First-principles data

PaP2S6 (P42/m) | r²SCAN+rVV10 | formation energy relative to the convex hull 0.0 meV/atom | atomisation energy per atom 4.45 eV atom⁻¹ | mass per unit volume 3.49 g/cm^3 | formation enthalpy with spin-orbit coupling -0.846 eV atom⁻¹